We ran r2SCAN+rVV10 on MnPdTe$_4$ [P2/m, #10] and found that its exfoliation energy is 29.8 meV/Å^2, its energy per atom required to isolate a layer from the bulk is 138 meV/atom, its single-layer electronic density of states at the Fermi energy is 0.48 per eV per atom, its monolayer work function is 4.79 eV and its M$_{tot}$ (monolayer) is 2.97 μB per formula unit. When AgAlP2Se6 [P312] is calculated with r2SCAN+rVV10, the exfoliation energy is 16.3 meV/Å^2.